Simulation summary

At the PBEsol with the coupling to phonons level, L12 MgAl3 shows a Sommerfeld coefficient of 4.81 mJ/(mol K²). At the PBEsol with the coupling to phonons level, TiVC2 (R-3m, No. 166) shows a Sommerfeld coefficient of 5.29 mJ/(mol K²).